Crystal	Space group	Method	Volume [Å³ per atom]
tetragonal ScCu₂Bi₂O₄S₂	#139	r²SCAN+rVV10	15.0